DFT results

compound & symmetry & system & functional & result \\
\hline
VMoSi & F-43m & on the lattice of VCoSi & GGA-PBEsol & magnetic moment per atom 0.32 μ_B/atom \\
C1 Si1 & P-6m2 & 2D sheet, 3 layers & DFT-LDA & cleavage energy 0.29 J m⁻² \\